DFT results

| crystal | symmetry | functional | remark | refractive index (RI) | birefringence |
|---|---|---|---|---|---|
| monoclinic Sr$_2$InNbO$_6$ | P2$_1$/c | r²SCAN | of the electrons alone, at long wavelengths | 2.08 | 0.00902 |